Calculated properties

When amorphous Hf53Ta26Si12Ti9 oxide is calculated with r2SCAN+rVV10 (remark: a learned potential made the glass), the material density is 7.611 g/cm^3, the E is 116.487 GPa, the average number of nearest neighbors per cation is 5.849, the bond length (mean) is 2.014 Å and the ΔE_f is -3.384 eV/atom. We ran DFT-LDA on RaP2O6 [P-31m] and found that its computed direct gap E_g,dir is 4.501 eV. We ran r2SCAN+rVV10 with HSE06 band edges on antisite Te on the Hg sublattice in Zn2HgTe3 [#9] and found that its transition level ε(2-/-) measured from the VBM is 1.15 eV and its transition level ε(2-/-) measured down from the CBM is 0.29 eV. We ran DFT (PBEsol) on SnGeO3 [#63] and found that its volume is 12.6 Å³/atom. We ran r2SCAN meta-GGA on TiRhCuGa [F-43m] and found that its 4s orbital population per Ga atom (occupied states) is 1.2, its Ga 4s-band center vs. E_F (occupied states) is -7.49 eV, its 4p orbital population per Ga atom (occupied states) is 2.7 and its Ga 4p-band center vs. E_F (occupied states) is -3.52 eV. We ran r2SCAN+SOC on positive charge carriers (holes) in Nb2Se9 [#2] (remark: The undoped crystal's own electrons and holes change the coefficient by 10 μV/K or more up to 10¹⁸ per cm³ at 600 K and up to 10¹⁹ at 900 K, and the second set's often at heavier doping and lower temperature too. Those values, of which some even have their sign reversed, hang on the gap, and on giving electrons and holes the same relaxation time. r2SCAN usually makes a gap too narrow. HSE06 gives these bands a gap of 1.48 eV) and found that its absolute Seebeck coefficient S(T = 900 K) at doping level N = 1e+18 cm⁻³ is -334 μV K⁻¹, its absolute Seebeck coefficient S(T = 900 K) at doping level N = 1e+19 cm⁻³ is 250 μV K⁻¹, its absolute Seebeck coefficient S(T = 900 K) at doping level N = 1e+20 cm⁻³ is 363 μV K⁻¹ and its absolute Seebeck coefficient S(T = 900 K) at doping level N = 1e+21 cm⁻³ is 166 μV K⁻¹. We ran BLYP on V4Zr4SiGe3 [#6] (remark: doubtful: it includes the strain energy of another functional's geometry) and found that its ΔE_f is -0.51 eV/atom. When AlSc2K3Sb3H3 [#146] is calculated with r2SCAN+SOC, the hole effective mass (harmonic mean over directions) is 2.878 m0. We ran r2SCAN meta-GGA on FeCeB4 [#55] and found that its computed E_g is 0.00 eV. When Sr3LaFe2Ta2O12 [P1] is calculated with r2SCAN meta-GGA, the bulk modulus is 166 GPa. When ZnGeO3 [C2/m] (on the lattice of ZnSnO3) is calculated with r2SCAN meta-GGA, the average nearest-neighbor distance ⟨d_NN⟩ is 1.895 Å and the average nearest-neighbor distance at the 6-coordinate Ge site is 2.023 Å. When MoNpNa2O6 [#14] is calculated with r2SCAN meta-GGA, the hole effective mass along [001] is 2.3 m0 and the effective hole mass parallel to b is 3.1 m0. We ran r2SCAN+rVV10 on amorphous indium tin silicon oxide (In0.49Sn0.39Si0.12O1.755) (remark: a learned potential made the glass) and found that its harmonic specific heat at 500 K is 0.454 kJ/(kg K) and its harmonic specific heat at 600 K is 0.470 kJ/(kg K). We ran r2SCAN meta-GGA on ZrPdZn4 [P6/mmm] and found that its electronic DOS at the Fermi energy is 0.27 per eV per atom. When GaZn2Ni2 [#12] is calculated with r2SCAN meta-GGA, the real part of the dielectric function at 633 nm is -2.6 and the dielectric loss factor ε″ at 633 nm wavelength is 12. We ran r2SCAN+rVV10 on the Ir(110)/ML GeSe junction (remark: the sheet didn't stay whole) and found that its W_ad (unrelaxed) is 4.88 J m⁻² and its contact work function is 4.84 eV. When Sr-site Sc in Al3Sr3Ge2SbO14 [#150] (1 in 6) is calculated with r2SCAN meta-GGA, the cell length a is 8.147 Å, the unit cell dimension c is 5.116 Å, the average distance from the dopant site to its 8 nearest neighbors is 2.372 Å and the ΔV_atom/V_atom is -2.872 %. We ran HSE06 hybrid DFT on an O-site vacancy in alpha-MoO3 [#62] (site 4c at 0.23 0.25 0.03) (remark: further charges may be stable) and found that its transition level ε(+/2+) measured from the VBM is 2.09 eV, its transition level ε(+/2+) measured down from the CBM is 1.45 eV, its transition level ε(0/+) measured from the VBM is 2.75 eV and its transition level ε(0/+) measured down from the CBM is 0.79 eV. We ran r2SCAN meta-GGA on Sn3InIr4La2 [#115] and found that its stiffness matrix element C11 is 162 GPa, its stiffness matrix element C12 is 117 GPa, its stiffness matrix element C13 is 115 GPa, its stiffness matrix element C33 is 193 GPa, its stiffness matrix element C44 is 29.6 GPa and its stiffness matrix element C66 is 36.0 GPa. When Cd2TlK2F7 [#139] is calculated with r2SCAN meta-GGA, the in-plane (ab) electron effective mass is 0.68 m0 and the electron effective mass along c is 0.67 m0. When IrNd2K2O7 [#167] is calculated with r2SCAN meta-GGA (remark: without LO-TO splitting), the top zone-centre optical mode is 705 cm^-1. We ran r2SCAN+rVV10 on the PtTe/ML arsenene junction and found that its W_ad (unrelaxed) is 0.331 J m⁻², its equilibrium interlayer distance d_eq is 3.285 Å, its contact work function is 4.763 eV and its vacuum level shift on adding the 2D layer is -0.075 eV. We ran r2SCAN meta-GGA on Zr6PdP2 [P-62m] and found that its Im ε_inter at ħω = 0.5 eV is 74, its Im ε_inter at ħω = 0.75 eV is 38, its Im ε_inter at ħω = 1 eV is 37, its Im ε_inter at ħω = 1.25 eV is 36, its Im ε_inter at ħω = 1.5 eV is 31 and its Im ε_inter at ħω = 2 eV is 22. When In3PtLa3Ge2 [#189] is calculated with r2SCAN meta-GGA, the Fermi-level density of states g(E_F) in the presence of SOC is 0.47 per eV per atom. When the MgAl2O4(110)/Cu3NbS4(110) interface is calculated with r2SCAN+rVV10, the shortest interatomic distance across the interface is 1.89 Å. When positive charge carriers (holes) in SeS [#5] is calculated with r2SCAN+SOC, the absolute Seebeck coefficient S(T = 900 K) at doping level N = 1e+18 cm⁻³ is 714 μV K⁻¹, the absolute Seebeck coefficient S(T = 900 K) at doping level N = 1e+19 cm⁻³ is 517 μV K⁻¹, the absolute Seebeck coefficient S(T = 900 K) at doping level N = 1e+20 cm⁻³ is 322 μV K⁻¹ and the absolute Seebeck coefficient S(T = 900 K) at doping level N = 1e+21 cm⁻³ is 152 μV K⁻¹. When InPtBa [#198] is calculated with r2SCAN meta-GGA, the bare intraband plasma frequency ħω_p is 3.03 eV, the energy of the lowest-lying plasmon is 9.41 eV, the α_s (opaque sample) is 52 %, the visible light transmittance of a 10 nm film is 33 % and the average interband ε₂ between 800 and 2500 nm is 18. We ran r2SCAN meta-GGA on the (110) surface of ZnSi2PN5 [Cm] and found that its surface energy γ is 2.01 J m⁻². We ran r2SCAN meta-GGA on AlMgSr [#62] and found that its (ρλ)_max (worst transport axis) is 31.8 ×10⁻¹⁶ Ω m². When TbPm3Cs4Se8 [#166] is calculated with r2SCAN+rVV10, the electron effective mass m_n* (density of states) is 1.0 m0, the effective density of states for electrons at T = 300 K is 2.7e+19 cm⁻³, the E_CB2 − E_CB1 is 0.00 eV, the m_h* is 0.75 m0, the hole DOS effective mass is 1.5 m0 and the 300 K effective density of valence-band states N_V is 4.7e+19 cm⁻³. When W3V [#139] is calculated with HSE06 hybrid DFT, the electronic density of states near the Fermi level (within about 0.4 eV) is 0.346 states/eV per atom. When K2CoWO2(PO4)2 [P41212] is calculated with HSE06 hybrid DFT, the computed minimum direct energy gap is 3.67 eV and the computed E_g (with SOC) is 3.53 eV.